Calculated properties

r²SCAN+U gives cubic Cu₃Ni₄ZrO₁₂ in Im3̄ a convex hull distance ΔE_hull of 67 meV/atom, a density of states at the Fermi level of 0.18 per eV per atom, a Sommerfeld parameter γ from the bare DOS at EF of 8.4 mJ/(mol K²) and a mass density of 6.41 g/cm^3. DFT (r2SCAN) predicts that Sc3CoIr2 in P-3m1 has a convex hull distance ΔE_hull of 0.0 meV/atom, a cohesive energy of the solid of 6.06 eV atom⁻¹, a density of states at the Fermi level of 0.27 per eV per atom, a Sommerfeld parameter γ from the bare DOS at EF of 3.78 mJ/(mol K²), a mass density of 9.81 g/cm^3 and a formation energy per atom including spin-orbit coupling of -0.875 eV atom⁻¹. DFT (r2SCAN) gives tetragonal SrMg₉Ga₂ in I4₁/amd a convex hull distance ΔE_hull of 31 meV/atom, a cohesive energy of the solid of 2.04 eV atom⁻¹, a density of states at the Fermi level of 0.47 per eV per atom, a Sommerfeld parameter γ from the bare DOS at EF of 13.2 mJ/(mol K²) and a mass density of 2.65 g/cm^3. DFT (r2SCAN) gives cubic ScFe₅ in F4̄3m a convex hull distance ΔE_hull of 42 meV/atom, a cohesive energy of the solid of 4.60 eV atom⁻¹, a density of states at the Fermi level of 0.55 per eV per atom, a Sommerfeld parameter γ from the bare DOS at EF of 7.80 mJ/(mol K²) and a mass density of 6.75 g/cm^3. DFT (r2SCAN) predicts that SrMgCuSi2 in I-4m2 has a convex hull distance ΔE_hull of 68 meV/atom, a cohesive energy of the solid of 3.70 eV atom⁻¹, a density of states at the Fermi level of 0.22 per eV per atom, a Sommerfeld parameter γ from the bare DOS at EF of 2.65 mJ/(mol K²) and a mass density of 3.91 g/cm^3. DFT (r2SCAN) gives ZrTiSb in I4/mmm a convex hull distance ΔE_hull of 0.0 meV/atom, a cohesive energy of the solid of 5.04 eV atom⁻¹, a density of states at the Fermi level of 0.43 per eV per atom, a Sommerfeld parameter γ from the bare DOS at EF of 3.06 mJ/(mol K²), a mass density of 6.99 g/cm^3 and a formation energy per atom including spin-orbit coupling of -0.729 eV atom⁻¹. DFT (r2SCAN) predicts that Sc5Co2Sb in I4/mcm has a convex hull distance ΔE_hull of 67 meV/atom, a cohesive energy of the solid of 4.44 eV atom⁻¹, a density of states at the Fermi level of 0.70 per eV per atom, a Sommerfeld parameter γ from the bare DOS at EF of 13.28 mJ/(mol K²), a mass density of 4.77 g/cm^3 and a formation energy per atom including spin-orbit coupling of -0.419 eV atom⁻¹. DFT (r2SCAN) predicts that trigonal BaSrPtAu in P3m1 has a convex hull distance ΔE_hull of 43 meV/atom, a cohesive energy of the solid of 4.05 eV atom⁻¹, a density of states at the Fermi level of 0.41 per eV per atom, a Sommerfeld parameter γ from the bare DOS at EF of 3.84 mJ/(mol K²), a mass density of 8.32 g/cm^3 and a formation energy per atom including spin-orbit coupling of -0.793 eV atom⁻¹. DFT (r2SCAN) gives Mg2Hf2Ti in I4/mmm a convex hull distance ΔE_hull of 33 meV/atom, a cohesive energy of the solid of 4.14 eV atom⁻¹, a density of states at the Fermi level of 0.65 per eV per atom, a Sommerfeld parameter γ from the bare DOS at EF of 7.65 mJ/(mol K²), a mass density of 7.09 g/cm^3 and a formation energy per atom including spin-orbit coupling of 0.024 eV atom⁻¹. DFT (r2SCAN) predicts that LaYMg6 in R-3m has a convex hull distance ΔE_hull of 4 meV/atom, a cohesive energy of the solid of 2.41 eV atom⁻¹, a density of states at the Fermi level of 0.47 per eV per atom, a Sommerfeld parameter γ from the bare DOS at EF of 8.88 mJ/(mol K²) and a mass density of 3.05 g/cm^3. DFT (r2SCAN) predicts that tetragonal Y₃Rh₂ in I4/mcm has a convex hull distance ΔE_hull of 10 meV/atom, a cohesive energy of the solid of 5.40 eV atom⁻¹, a density of states at the Fermi level of 0.58 per eV per atom, a Sommerfeld parameter γ from the bare DOS at EF of 6.85 mJ/(mol K²) and a mass density of 6.89 g/cm^3. DFT (r2SCAN) gives tetragonal Hf₂TiAlC in P4/mmm a convex hull distance ΔE_hull of 87 meV/atom, a cohesive energy of the solid of 6.32 eV atom⁻¹, a density of states at the Fermi level of 0.57 per eV per atom, a Sommerfeld parameter γ from the bare DOS at EF of 6.65 mJ/(mol K²), a mass density of 8.90 g/cm^3 and a formation energy per atom including spin-orbit coupling of -0.594 eV atom⁻¹. DFT (r2SCAN) predicts that La2Ni2AsP in P-6m2 has a convex hull distance ΔE_hull of 30 meV/atom, a cohesive energy of the solid of 5.12 eV atom⁻¹, a density of states at the Fermi level of 0.35 per eV per atom, a Sommerfeld parameter γ from the bare DOS at EF of 4.98 mJ/(mol K²) and a mass density of 6.98 g/cm^3. DFT (r2SCAN) gives monoclinic Ca₂Al₂Ge₃ in C2/m a convex hull distance ΔE_hull of 41 meV/atom, a cohesive energy of the solid of 3.80 eV atom⁻¹, a density of states at the Fermi level of 0.31 per eV per atom, a Sommerfeld parameter γ from the bare DOS at EF of 5.11 mJ/(mol K²) and a mass density of 3.68 g/cm^3. DFT (r2SCAN) gives hexagonal Mg₁₄SiSb in P6̄m2 a convex hull distance ΔE_hull of 112 meV/atom, a cohesive energy of the solid of 1.95 eV atom⁻¹, a density of states at the Fermi level of 0.37 per eV per atom, a Sommerfeld parameter γ from the bare DOS at EF of 13.9 mJ/(mol K²), a mass density of 2.34 g/cm^3 and a formation energy per atom including spin-orbit coupling of -0.007 eV atom⁻¹. DFT (r2SCAN) predicts that tetragonal Y₄Ru₃Au in P4/mmm has a convex hull distance ΔE_hull of 19 meV/atom, a cohesive energy of the solid of 5.33 eV atom⁻¹, a density of states at the Fermi level of 0.46 per eV per atom, a Sommerfeld parameter γ from the bare DOS at EF of 8.64 mJ/(mol K²), a mass density of 8.74 g/cm^3 and a formation energy per atom including spin-orbit coupling of -0.484 eV atom⁻¹.